Cr3V3Si2 (Pmm2) / DFT-r2SCAN / ΔE_hull: 10 meV atom⁻¹ / cohesive energy of the solid: 4.61 eV atom⁻¹ / total DOS at the Fermi energy: 0.41 per eV per atom / unrenormalized Sommerfeld coefficient γ0: 7.76 mJ/(mol K²) / crystallographic density Dx: 6.31 g/cm3
Au2LaSi (Cmcm) / DFT-r2SCAN / ΔE_hull: 119 meV atom⁻¹ / cohesive energy of the solid: 4.54 eV atom⁻¹ / total DOS at the Fermi energy: 0.49 per eV per atom / unrenormalized Sommerfeld coefficient γ0: 4.60 mJ/(mol K²) / crystallographic density Dx: 11.13 g/cm3 / DFT+SOC formation energy: -0.697 eV atom⁻¹
Ga14Ca13 (C2/m) / DFT-r2SCAN / ΔE_hull: 22 meV atom⁻¹ / cohesive energy of the solid: 3.00 eV atom⁻¹ / total DOS at the Fermi energy: 0.40 per eV per atom / unrenormalized Sommerfeld coefficient γ0: 25.1 mJ/(mol K²) / crystallographic density Dx: 3.85 g/cm3
NiCrTi2 (P4/mmm) / DFT-r2SCAN / ΔE_hull: 36 meV atom⁻¹ / cohesive energy of the solid: 4.55 eV atom⁻¹ / total DOS at the Fermi energy: 0.85 per eV per atom / unrenormalized Sommerfeld coefficient γ0: 7.96 mJ/(mol K²) / crystallographic density Dx: 6.25 g/cm3
BiPd2Te (Pbcm) / DFT-r2SCAN / ΔE_hull: 9 meV atom⁻¹ / cohesive energy of the solid: 3.53 eV atom⁻¹ / total DOS at the Fermi energy: 0.44 per eV per atom / unrenormalized Sommerfeld coefficient γ0: 4.12 mJ/(mol K²) / crystallographic density Dx: 10.29 g/cm3 / DFT+SOC formation energy: -0.314 eV atom⁻¹
CoLa3Ca (C2/m) / DFT-r2SCAN / ΔE_hull: 83 meV atom⁻¹ / cohesive energy of the solid: 3.68 eV atom⁻¹ / total DOS at the Fermi energy: 1.04 per eV per atom / unrenormalized Sommerfeld coefficient γ0: 12.20 mJ/(mol K²) / crystallographic density Dx: 4.82 g/cm3
PtRhLa (P-6m2) / DFT-r2SCAN / ΔE_hull: 62 meV atom⁻¹ / cohesive energy of the solid: 5.93 eV atom⁻¹ / total DOS at the Fermi energy: 0.16 per eV per atom / unrenormalized Sommerfeld coefficient γ0: 1.11 mJ/(mol K²) / crystallographic density Dx: 10.85 g/cm3 / DFT+SOC formation energy: -0.896 eV atom⁻¹
Al2Ir2La (I4/mmm) / DFT-r2SCAN / ΔE_hull: 59 meV atom⁻¹ / cohesive energy of the solid: 5.98 eV atom⁻¹ / total DOS at the Fermi energy: 0.47 per eV per atom / unrenormalized Sommerfeld coefficient γ0: 5.60 mJ/(mol K²) / crystallographic density Dx: 10.05 g/cm3 / DFT+SOC formation energy: -0.890 eV atom⁻¹
Sn4Rh4Ba3 (I-43m) / DFT-r2SCAN / ΔE_hull: 3 meV atom⁻¹ / cohesive energy of the solid: 4.39 eV atom⁻¹ / total DOS at the Fermi energy: 0.51 per eV per atom / unrenormalized Sommerfeld coefficient γ0: 13.3 mJ/(mol K²) / crystallographic density Dx: 7.65 g/cm3 / DFT+SOC formation energy: -0.667 eV atom⁻¹
Ag2SrGeTe4 (I222) / r²SCAN+rVV10 / ΔE_hull: 27 meV atom⁻¹ / cohesive energy of the solid: 3.33 eV atom⁻¹ / total DOS at the Fermi energy: 0.06 per eV per atom / unrenormalized Sommerfeld coefficient γ0: 1.04 mJ/(mol K²) / crystallographic density Dx: 6.04 g/cm3 / DFT+SOC formation energy: -0.526 eV atom⁻¹
La3SrGe8 (P-4m2) / DFT-r2SCAN / ΔE_hull: 26 meV atom⁻¹ / cohesive energy of the solid: 4.41 eV atom⁻¹ / total DOS at the Fermi energy: 0.45 per eV per atom / unrenormalized Sommerfeld coefficient γ0: 12.8 mJ/(mol K²) / crystallographic density Dx: 6.14 g/cm3
BiIr4La2Sb3 (P-4m2) / DFT-r2SCAN / ΔE_hull: 74 meV atom⁻¹ / cohesive energy of the solid: 5.27 eV atom⁻¹ / total DOS at the Fermi energy: 0.55 per eV per atom / unrenormalized Sommerfeld coefficient γ0: 13.0 mJ/(mol K²) / crystallographic density Dx: 12.03 g/cm3 / DFT+SOC formation energy: -0.607 eV atom⁻¹
Ag2ZnGa5 (C2/m) / DFT-r2SCAN / ΔE_hull: 108 meV atom⁻¹ / cohesive energy of the solid: 2.58 eV atom⁻¹ / total DOS at the Fermi energy: 0.29 per eV per atom / unrenormalized Sommerfeld coefficient γ0: 5.52 mJ/(mol K²) / crystallographic density Dx: 7.61 g/cm3
Ru2VTa (P4/mmm) / DFT-r2SCAN / ΔE_hull: 62 meV atom⁻¹ / cohesive energy of the solid: 6.64 eV atom⁻¹ / total DOS at the Fermi energy: 0.86 per eV per atom / unrenormalized Sommerfeld coefficient γ0: 8.16 mJ/(mol K²) / crystallographic density Dx: 12.39 g/cm3 / DFT+SOC formation energy: -0.335 eV atom⁻¹
Au5Pd6Sc (Immm) / DFT-r2SCAN / ΔE_hull: 0.0 meV atom⁻¹ / cohesive energy of the solid: 4.20 eV atom⁻¹ / total DOS at the Fermi energy: 0.27 per eV per atom / unrenormalized Sommerfeld coefficient γ0: 7.7 mJ/(mol K²) / crystallographic density Dx: 14.22 g/cm3 / DFT+SOC formation energy: -0.394 eV atom⁻¹
Ir5Ru (P4/mmm) / DFT-r2SCAN / ΔE_hull: 14 meV atom⁻¹ / cohesive energy of the solid: 7.01 eV atom⁻¹ / total DOS at the Fermi energy: 0.87 per eV per atom / unrenormalized Sommerfeld coefficient γ0: 12.24 mJ/(mol K²) / crystallographic density Dx: 20.88 g/cm3 / DFT+SOC formation energy: -0.027 eV atom⁻¹
AuRu2CoLa6 (R3) / DFT-r2SCAN / ΔE_hull: 128 meV atom⁻¹ / cohesive energy of the solid: 4.70 eV atom⁻¹ / total DOS at the Fermi energy: 0.55 per eV per atom / unrenormalized Sommerfeld coefficient γ0: 12.9 mJ/(mol K²) / crystallographic density Dx: 7.30 g/cm3 / DFT+SOC formation energy: -0.271 eV atom⁻¹
Sc2PtAuGe2 (P3m1) / DFT-r2SCAN / ΔE_hull: 2 meV atom⁻¹ / cohesive energy of the solid: 5.12 eV atom⁻¹ / total DOS at the Fermi energy: 0.28 per eV per atom / unrenormalized Sommerfeld coefficient γ0: 4.02 mJ/(mol K²) / crystallographic density Dx: 9.60 g/cm3 / DFT+SOC formation energy: -0.975 eV atom⁻¹
Fe4U3Ge4 (Immm) / DFT-r2SCAN / ΔE_hull: 8 meV atom⁻¹ / cohesive energy of the solid: 4.88 eV atom⁻¹ / total DOS at the Fermi energy: 0.88 per eV per atom / unrenormalized Sommerfeld coefficient γ0: 22.8 mJ/(mol K²) / crystallographic density Dx: 10.49 g/cm3 / DFT+SOC formation energy: -0.299 eV atom⁻¹
SnHf6C (R-3) / DFT-r2SCAN / ΔE_hull: 76 meV atom⁻¹ / cohesive energy of the solid: 6.50 eV atom⁻¹ / total DOS at the Fermi energy: 0.61 per eV per atom / unrenormalized Sommerfeld coefficient γ0: 11.52 mJ/(mol K²) / crystallographic density Dx: 12.42 g/cm3 / DFT+SOC formation energy: -0.375 eV atom⁻¹
Al7Au3Ce (R-3c) / DFT-r2SCAN / ΔE_hull: 20 meV atom⁻¹ / cohesive energy of the solid: 4.13 eV atom⁻¹ / total DOS at the Fermi energy: 0.27 per eV per atom / unrenormalized Sommerfeld coefficient γ0: 6.9 mJ/(mol K²) / crystallographic density Dx: 7.59 g/cm3 / DFT+SOC formation energy: -0.584 eV atom⁻¹
Rh3GdB2 (P6/mmm) / DFT-r2SCAN / ΔE_hull: 2 meV atom⁻¹ / cohesive energy of the solid: 6.20 eV atom⁻¹ / total DOS at the Fermi energy: 0.50 per eV per atom / unrenormalized Sommerfeld coefficient γ0: 7.14 mJ/(mol K²) / crystallographic density Dx: 10.26 g/cm3
Au8PdCr2 (Immm) / DFT-r2SCAN / ΔE_hull: 73 meV atom⁻¹ / cohesive energy of the solid: 3.52 eV atom⁻¹ / total DOS at the Fermi energy: 0.29 per eV per atom / unrenormalized Sommerfeld coefficient γ0: 7.6 mJ/(mol K²) / crystallographic density Dx: 15.44 g/cm3 / DFT+SOC formation energy: -0.027 eV atom⁻¹
HfZr5P6 (C2/m) / DFT-r2SCAN / ΔE_hull: 49 meV atom⁻¹ / cohesive energy of the solid: 6.08 eV atom⁻¹ / total DOS at the Fermi energy: 0.44 per eV per atom / unrenormalized Sommerfeld coefficient γ0: 12.5 mJ/(mol K²) / crystallographic density Dx: 6.17 g/cm3 / DFT+SOC formation energy: -1.489 eV atom⁻¹